First-principles data

## rock-salt SrS (Fm-3m)
PET-MAD-S 1.6+D3(BJ) (machine-learned potential) results
volume of the unit cell: 217.7 Å³
number of formula units Z: 4

## InAlN2 (I-42d)
hybrid DFT (HSE06) results
unit cell volume: 202.2 Å³
number of atoms in the cell: 16

## Cu₄ZrSnS₆ (Cm, no. 8)
MACE-MPA-0 (machine-learned potential) results
volume of the unit cell: 489.7 Å³
number of atoms in the cell: 24

## Na₂CoVF₇ (C2/m, no. 12)
PBE+U results
volume of the unit cell: 590.9 Å³
number of atoms in the cell: 44

## V₅B₆ (Cmmm, no. 65)
DFT (PBEsol) results
unit-cell volume: 187.8 Å³
number of atoms in the cell: 22

## Ni₆GaBi (Pmm2, no. 25)
DFT (LDA) results
unit cell volume (8 atoms): 94.85 Å³

## La5Mg (Cmmm)
DFT (PBEsol) results
cell volume V: 386.4 Å³
number of formula units Z: 2

## CsRb₂WCl₈ (P-1, no. 2)
r2SCAN+U+rVV10 results
conventional cell volume (Z = 1): 370.3 Å³

## ordered Hg₀.₅Zn₀.₅Te (P3m1, no. 156)
Stillinger-Weber (force field) results
volume of the unit cell: 123.5 Å³
number of atoms in the cell: 4

## Sc₂PBi (P6₃/mmc, no. 194)
PET-OMat-S (machine-learned potential) results
unit cell volume (Z = 2): 180.4 Å³

## Ta2V2C3 (R3m)
hybrid DFT (HSE06) results
cell volume V (hexagonal axes, 21 atoms): 229.5 Å³

## Mg5SiO4 (R-3m)
DFT (r2SCAN) results
conventional cell volume (hexagonal axes, 30 atoms): 325.2 Å³

## ScCoC2 (P4/nmm)
r2SCAN+rVV10 results
cell volume (8 atoms): 79.44 Å³

## ordered AlAs₀.₆Sb₀.₄ (R3m, no. 160)
DFT (PBE) results
cell volume (hexagonal axes, 30 atoms): 784.5 Å³
volume per atom: 26.15 Å³

## HfV₂ (I4/mmm, no. 139)
DFT (r2SCAN) results
unit cell volume (6 atoms): 97.60 Å³
volume per atom: 16.27 Å³

## beta-Li₃TaO₄ (C2/c, no. 15)
DFT (r2SCAN) results
unit cell volume: 594.6 Å³
number of formula units Z: 8

## W₆GeSi₂ (P-62m, no. 189)
PET-OMat-S (machine-learned potential) results
unit cell volume: 136.3 Å³
number of formula units Z: 1

## D03 Ta₃W (Fm-3m, no. 225)
EAM (force field) results
conventional cell volume (Z = 4): 277.4 Å³
volume per atom: 17.34 Å³

## Ga₃BNSb₃ (Amm2, no. 38)
DFT (PBEsol) results
unit-cell volume: 334.5 Å³
number of formula units Z: 2

## Ti4CdAg (P4/mmm)
MACE-MPA-0 (machine-learned potential) results
volume of the conventional unit cell (Z = 1): 106.6 Å³
volume per atom: 17.77 Å³

## layered perovskite K₂ZnF₄
hybrid DFT (HSE06) results
conventional cell volume (14 atoms): 219.2 Å³

## Na₂BaO₂ (I-42d, no. 122)
DFT (r2SCAN) results
volume of the unit cell: 390.4 Å³
number of formula units Z: 4

## In₆AlN₆Sb (R3m, no. 160)
hybrid DFT (HSE06) results
volume of the conventional unit cell (hexagonal axes): 709.6 Å³
number of formula units Z: 3
volume per atom: 16.89 Å³

## PdPtSb (F-43m, no. 216)
PET-MAD-S 1.6 (machine-learned potential) results
volume of the conventional unit cell (Z = 4): 238.1 Å³
volume per atom: 19.84 Å³